Calculated properties

Compound & Symmetry & System & Theory & Remark & Result \\
\hline
Ni$_{4}$Au & I4/m & - & r²SCAN & - & site-projected magnetic moment of Ni 0.78 Bohr magnetons; site-projected magnetic moment of Au 0.05 Bohr magnetons \\
MgZnSnSe$_{4}$ & I$\bar{4}$ & valence-band holes & HSE06+SOC & - & maximum S²σ/τ at room temperature for abs(S) ≥ 100 μV/K 8.3 ×10¹⁰ W/(m K² s) \\
BaThBr$_{6}$ & Pmma & H$_{\mathrm{i}}$ & DD-RSH-CAM & - & (+/-) transition level above the valence band 2.92 eV; (+/-) transition level below the conduction band 2.15 eV \\
NiRu2 & Cmcm & - & r²SCAN & - & ⟨V$_{Bader}$⟩(Ni) 10.3 Å3; ⟨V$_{Bader}$⟩(Ru) 13.6 Å3 \\
La6Rh2IrTe3 & C2/m & - & r2SCAN+rVV10 & - & g(E$_{F}$) 0.64 per eV per atom \\
scandium sesquitelluride & Fddd & temperature: 300 & r²SCAN & - & lattice thermal conductivity along the most conductive direction at room temperature (BTE, r2SCAN) 3.41 W/(m·K); mean κ$_{lat}$ at room temperature with no phonon–isotope scattering (r2SCAN phonon BTE) 3.23 W/(m·K); 4-phonon to total scattering rate ratio for heat-carrying modes (phonon BTE, r2SCAN, 300 K) 4.8 %; phonon mean free path at 50% cumulative lattice thermal conductivity at room temperature (BTE, r2SCAN) 79.0 nm; lattice contribution to the thermal conductivity along a at room temperature (Boltzmann transport, r2SCAN functional) 3.19 W/(m·K); lattice thermal cond. κ$_{latt}$ ∥ b (T = 300 K, r2SCAN, Boltzmann eq.) 3.41 W/(m·K) \\
LuCoC$_{2}$ & Amm2 & - & r²SCAN & - & imaginary part of the dielectric constant due to interband transitions at 0.5 eV 24; imaginary part of the dielectric constant due to interband transitions at 0.75 eV 15; imaginary part of the dielectric constant due to interband transitions at 1 eV 10; imaginary part of the dielectric constant due to interband transitions at 1.25 eV 13; imaginary part of the dielectric constant due to interband transitions at 1.5 eV 11; imaginary part of the dielectric constant due to interband transitions at 2 eV 14 \\
La$_{5}$Rh$_{4}$ & Pnma & - & r²SCAN & metallic, and in good metals electrons carry most of the heat & ratio of bulk to shear moduli (K/G) 4.53; speed of sound (longitudinal) 3.31 km/s; v$_{t}$ 1.37 km/s; average speed of sound 1.55 km/s; Debye temperature 158 K; minimum lattice contribution to the thermal conductivity 0.40 W/(m·K) \\
Au$_{2}$AgAl & Cmmm & in the unit cell of Au$_{2}$AgZn & HSE06 & - & calculated band gap 0.00 eV \\
CaLa$_{2}$Ag$_{6}$ & P6/mmm & - & r²SCAN & - & width of the hyperbolic region 0.00 eV; average interband ε₂ between 800 and 2500 nm 38 \\
ScCoNiB2 & I-4m2 & - & r2SCAN+rVV10 & - & heat of formation -0.62 eV atom⁻¹ \\
Ti6Ge5 & Ibam & at 600 K & r²SCAN & - & phonon frequency below which 50% of the heat is carried 77 cm^-1; phonon frequency below which 90% of the heat is carried 203 cm^-1 \\
KTe3O6F & R-3 & (10-11) surface, ending in O over Te2O2F, from the bulk band edges & r²SCAN & - & valence band maximum below the vacuum level 7.09 eV \\
Ti$_{4}$CoCu$_{3}$ & I4mm & - & r2SCAN+rVV10 & - & D(E) averaged from about 0.4 eV below to about 0.4 eV above E$_{F}$ 0.884 states/eV per atom \\
Au$_{2}$InZn$_{3}$ & P$\bar{4}$m2 & in the unit cell of Au$_{2}$InAl$_{3}$ & LDA & - & calculated band gap 0.00 eV \\
MgTi$_{2}$MnIr$_{2}$Ga$_{2}$ & P$\bar{4}$m2 & - & r²SCAN & - & Néel temperature 369 K; T$_{MFA}$ 533 K; Curie–Weiss temperature -458 K; magnon bandwidth 67 meV; spin-wave velocity along the fastest direction 29 km/s \\
Ba$_{2}$NF(10$\bar{1}$4) (R$\bar{3}$m) with a Sn(110) (I4$_{1}$/amd) overlayer & - & - & r2SCAN+rVV10 & this method failed a lab check: work of separation & work of separation 1.13 J/m2 \\
Pd$_{13}$Zn$_{2}$ & P$\bar{1}$ & - & r²SCAN & - & calculated band gap 0.00 eV \\
KTl2SeF & P21/m & - & r2SCAN+rVV10 & - & Tl–F nearest-neighbor distance 2.53 Å; K–F nearest-neighbor distance 2.58 Å; Tl–Se nearest-neighbor distance 2.98 Å \\
film of TiGa$_{3}$(001) (I4/mmm) on Sr$_{3}$Sn$_{2}$O$_{7}$(100) (Cmcm) & - & - & r2SCAN+rVV10 with HSE06 band edges & this method failed a lab check: a barrier's change between two metals on one substrate & n-SBH 0.87 eV; p-SBH 3.26 eV \\
Sr$_{3}$Ga$_{2}$GeSi & Imm2 & - & r²SCAN & - & imaginary part of the dielectric constant due to interband transitions at 3 eV 12; imaginary part of the dielectric constant due to interband transitions at 5 eV 7.1 \\
Hg2Zn3Te5 & Cm & - & r²SCAN & - & length of lattice vector a 7.701 Å; unit-cell parameter b 4.447 Å; lattice parameter c 18.41 Å \\
Sr$_{2}$TaMoO$_{6}$ & P2$_{1}$/c & - & r2SCAN+U & - & elastic constant C$_{11}$ 268 GPa; elastic constant C$_{12}$ 140 GPa; elastic constant C$_{13}$ 112 GPa; elastic constant C$_{22}$ 268 GPa; elastic constant C$_{23}$ 93.4 GPa; elastic constant C$_{33}$ 316 GPa \\
amorphous Al72B28 oxynitride with 36% N & - & - & r2SCAN+rVV10 & a learned potential made the glass & c$_{v}$ (harmonic, 100 K) 0.221 J/(g K); c$_{v}$ (harmonic, 150 K) 0.394 J/(g K); c$_{v}$ (harmonic, 200 K) 0.553 J/(g K); c$_{v}$ (harmonic, 250 K) 0.688 J/(g K); c$_{v}$ (harmonic, 300 K) 0.799 J/(g K); c$_{v}$ (harmonic, 400 K) 0.961 J/(g K) \\